When monoclinic MnCoAs$_4$ (P2/m, #10) (biaxial ε$_∥$ = -1%, (001) plane) is calculated with DFT (PBEsol), the longest As bond length in the first coordination shell is 2.504 Å and the ε$_⊥$ (normal to the (001) plane) is 0.376 %.